Computed values

Task: estimate the LAK result for body-centered cubic sodium.
Answer: longitudinal sound velocity 3.32 km/s and shear sound velocity 1.86 km/s
Measurements on Na (Im-3m) find a longitudinal speed of sound of 3.181 km/s (cubic, 0 K) and a transverse speed of sound of 1620 m/s.